DFT results

Formula; Space group; System; Theory; Result
RbNaO6; C2/m; -; r2SCAN; density of states within about 0.2 eV of the Fermi level 1.509 states/eV per atom
Cu3PtGa4; P4/mmm; in the Ir3PtGa4 lattice; LDA; density of states within about 0.2 eV of the Fermi level 0.369 states/eV per atom
TaTiCo3Cu; R3m; +1.6% [0001] uniaxial strain; HISS+SOC; "density of states within about 0.2 eV of the Fermi level 0.555 states/eV per atom; energy relative to the unstrained cell 2.941 meV/atom; uniaxial stress, positive in tension 4.644 GPa"
U2Ir2Ga; P4/mbm; -; r2SCAN; "density of states within about 0.2 eV of the Fermi level 1.137 states/eV per atom; spin polarisation near the Fermi level 42.47 %; largest spin moment on one atom 1.754 μB"
YNi3Ag2; P6/mmm; -; r2SCAN+rVV10; density of states within about 0.2 eV of the Fermi level 0.700 states/eV per atom
MgHfZrZn; P4mm; (110) face, d_slab = 6.5 Å; PBEsol; density of states within about 0.2 eV of the Fermi level 1.107 states/eV per atom
Ni3In2Te2; C2/m; +1.5% biaxial strain in the (100) plane, other dimensions held; PBEsol; "density of states within about 0.2 eV of the Fermi level 0.499 states/eV per atom; energy relative to the unstrained cell 4.823 meV/atom; mean in-plane stress, positive in tension 2.714 GPa"
InGa2PBi2; P3m1; -; PBEsol+D3(BJ); density of states within about 0.2 eV of the Fermi level 0.150 states/eV per atom
Sc3Sb2S; P-3m1; -; v2-sregTM; density of states within about 0.2 eV of the Fermi level 0.347 states/eV per atom
Pt6Al2B; Fm-3m; in the Rh6Al2B lattice; HSE06; density of states within about 0.2 eV of the Fermi level 0.315 states/eV per atom
BaTiP2; R-3m; -; r2SCAN+SOC; "density of states within about 0.2 eV of the Fermi level 0.219 states/eV per atom; mean Fermi velocity 4.890 10⁵ m/s"
Nb5Mn4Ru; P4/mmm; -; r2SCAN; "density of states within about 0.2 eV of the Fermi level 0.409 states/eV per atom; shear modulus (Hill average) 98.28 GPa; Young's modulus (Hill average) 258.8 GPa; elastic constant C11 431.4 GPa; elastic constant C12 135.9 GPa; elastic constant C13 138.1 GPa"
PtPd3Ge4; Pm; -; SOGGA11; density of states within about 0.2 eV of the Fermi level 0.271 states/eV per atom
ZrIn2Zn; I4/mmm; -; SCAN+rVV10; "density of states within about 0.2 eV of the Fermi level 0.619 states/eV per atom; mean Fermi velocity 5.319 10⁵ m/s"
Ti2NiZn5; I4/mmm; (100) face, d_slab = 7.7 Å; HSE06; "density of states within about 0.2 eV of the Fermi level 0.382 states/eV per atom; spin polarisation near the Fermi level 5.23 %; largest spin moment on one atom 1.406 μB"
MgCaScIn; F-43m; -; PBEsol; "density of states within about 0.2 eV of the Fermi level 0.666 states/eV per atom; mean Fermi velocity 2.890 10⁵ m/s; shear modulus (Hill average) 30.68 GPa; Young's modulus (Hill average) 75.76 GPa; elastic constant C11 67.50 GPa; elastic constant C12 37.57 GPa"